Calculated properties

| formula | symmetry | system | functional | result |
|---|---|---|---|---|
| Ba4Zn3 | R-3m | - | r²SCAN | energy above the ground-state hull 57 meV/atom; cohesive energy 1.91 eV atom⁻¹; density of states at the Fermi level 0.98 per eV per atom; unrenormalized Sommerfeld coefficient γ0 16.17 mJ/(mol K²); crystallographic density Dx 4.54 g cm⁻³ |
| La3Cu4As4O2 | I4/mmm | - | r²SCAN | energy above the ground-state hull 0.0 meV/atom; cohesive energy 4.94 eV atom⁻¹; density of states at the Fermi level 0.23 per eV per atom; unrenormalized Sommerfeld coefficient γ0 7.2 mJ/(mol K²); crystallographic density Dx 7.05 g cm⁻³ |
| FeAuSb4 | P2/m | +3% biaxial strain in the (001) plane, other dimensions held | PBEsol+DMFT | Sommerfeld parameter γ 13.830 mJ/(mol K²) |
| PuTa4S8 | C2/m | - | r²SCAN | energy above the ground-state hull 58 meV/atom; cohesive energy 5.88 eV atom⁻¹; density of states at the Fermi level 0.21 per eV per atom; unrenormalized Sommerfeld coefficient γ0 6.6 mJ/(mol K²); crystallographic density Dx 7.35 g cm⁻³; formation energy per atom including spin-orbit coupling -1.347 eV atom⁻¹ |